Calculated properties

PET-OMat-S (machine-learned potential) predicts that InAlSe2 (Pnma) (remark: doubtful) has a Tr(κL)/3 at room temperature of 0.773 W/(m·K) and a mean phonon thermal conductivity κph at room temperature, excluding phonon-isotope scattering of 0.781 W/(m·K).

r2SCAN+rVV10 predicts that MgSO4·5H2O (P-1) (remark: without LO-TO splitting) has a highest-frequency Γ mode without LO–TO splitting of 3663 cm^-1.

r2SCAN+rVV10 gives Cs3Re2OCl10 (I4/mmm) a convex hull distance ΔE_hull of 45 meV/atom, an energy of cohesion of 3.76 eV/atom, a density of 4.02 g/cc and a formation energy with SOC of -1.612 eV/atom.

r2SCAN gives SrPdIn (Pnma) an average Bader charge of Sr of 1.33 e, an average Bader charge of Pd of -1.21 e and an average Bader charge of In of -0.11 e.

r2SCAN predicts that Rb3Rh2O4 (Cmcm) has a valence-band separation Ev1 − Ev2 within the VBM spin channel of 0.00 eV.

r2SCAN+rVV10 gives RbMnPuSe3 (P2_1/m) a total magnetic moment per atom of 0.00 Bohr magnetons per atom.

r2SCAN gives rock-salt AgCl a r2SCAN band gap without spin-orbit coupling of 1.48 eV. Experimentally, it has a band gap of 3.2 eV (298 K).

HSE06 gives Nb4N2SnS (P-6m2) a calculated bandgap energy of 0.00 eV.

r2SCAN predicts that Ta6AuIn (F4_132) has a shear modulus of 66.2 GPa and a Young modulus of 179 GPa.

r2SCAN gives Ti3PO (Cmcm) a ρλ figure of merit along the worst transport axis of 25.1 ×10⁻¹⁶ Ω m².

r2SCAN+rVV10 predicts that Ba2Y2Bi2S (I4/mmm) has a shear modulus of 22.9 GPa, a Young modulus of 58.8 GPa, a Poisson's ratio of 0.28, a density of 6.22 g/cc, a bulk modulus B of 44.8 GPa and an AU of 2.2.

r2SCAN predicts that Au8Zn5Ga (I-4) has a Fermi-level density of states of 0.29 per eV per atom.

r2SCAN+rVV10 predicts that P63/mmc Ti3Al(0001) on Cmc21 Si2N2O(010) has a minimum distance across the interface d_min of 2.03 Å and an interface dipole of -0.134 eV.

r2SCAN+rVV10 gives FrCoAmSe3 (Cmcm) a mean atomic volume of 30.6 A^3/atom.

r2SCAN+U shifted to the HSE06 gap gives SrCo2(PO4)2·2H2O (C2/m) a n∞ of 1.69, an optical permittivity ε_opt of 2.87, a RI at 589 nm of 1.71, a Δn (long-wavelength limit) of 0.039, a refractive-index anisotropy at 589 nm of 0.041 and an Abbe number Vd of 64.

HSE06 gives Sr2DyCu2GaO7 (Ima2) (remark: 4f levels left out) a calculated direct gap Eg^dir of 3.50 eV.

G₀W₀@r2SCAN gives CaScSi3O8(OH) (P-1) a calculated Eg,dir − Eg (G0W0, no excitonic effects) of 0.00 eV.

r2SCAN and r2SCAN+rVV10 predicts that C7H3KN2O6 (C2/c) has a wavenumber of the highest-lying longitudinal polar phonon of 3220 cm^-1.

r2SCAN gives Sc4GeSe3 (I4/mmm) a Fermi-level density of states of 0.41 per eV per atom.

r2SCANh predicts that CaV3O8 (P2_1/m) has an E_f of -2.77 eV/atom.

r2SCAN predicts that the (0001) facet of SrMg5P4 (P-3m1) (half a layer of Mg termination above P, from the bulk band edges) has a surface electron affinity (EA) of 2.33 eV.

HSE06 with spin–orbit coupling gives BaBiSe2F (P4/nmm) an intrinsic a-axis conductivity normalised by the relaxation time τ at room temperature of 0.00047 ×10¹⁸ per Ω m s, an intrinsic a-axis conductivity normalised by the relaxation time τ at 600 K of 0.17 ×10¹⁸ per Ω m s and an intrinsic a-axis conductivity normalised by the relaxation time τ at 900 K of 1.4 ×10¹⁸ per Ω m s.

r2SCAN predicts that Ta5Ge3 (I4/mcm) (absolute temperature 600 K) has a cubic anharmonic force as a percentage of the harmonic force at classical thermal displacements of 16, a four-phonon scattering as a percentage of all scattering of heat-carrying phonons of 7 and a percent of lattice heat conduction due to interband phonon tunneling of 4.

r2SCAN gives Pd2Pt7GaSb2 (Cmmm) an energy width ΔE of the hyperbolic window of 0.00 eV and an average interband contribution to Im(ε) in the 800–2500 nm range of 41.

r2SCAN predicts that KAg2SbS3 (P-1) has an E_f of -0.55 eV/atom.

r2SCAN+rVV10 gives Mg3Nb2O8 (Cmce) a bulk modulus K of 112 GPa.

r2SCAN+rVV10 predicts that TlGa3I4 (Cmmm) has a convex hull distance ΔE_hull of 126 meV/atom, an energy of cohesion of 2.53 eV/atom, a density of 5.27 g/cc and a formation energy with SOC of -0.342 eV/atom.

r2SCAN+rVV10 predicts that orthorhombic Ni2Si (100) on a rhombohedral YOF (01-12) substrate has a minimum distance across the interface d_min of 1.90 Å and an interface dipole of 1.19 eV.

r2SCAN+rVV10 with HSE06 band edges gives a Se vacancy in kesterite AgCuZnSnSe4 (at the chemical potential limit most favorable to the defect) (remark: further charges may be stable) a formation energy with the Fermi level at midgap of 1.56 eV.

r2SCAN predicts that Y2CuAuO4 (P-6m2) has an average on-site force constant of Y of 213 N/m, an average on-site force constant of Cu of 184 N/m, an average on-site force constant of Au of 176 N/m and an average on-site force constant of O of 197 N/m.

r2SCAN gives Eu4Bi2O (I4/mmm) an A({001})/A_total from the Wulff construction of 38.1 %.

r2SCAN gives RuBiAs (P2_1/c) a C44 of 40.5 GPa, a C55 of 40.9 GPa, a C66 of 54.2 GPa, a C15 of 11.0 GPa, a C25 of -28.4 GPa and a C35 of 1.1 GPa.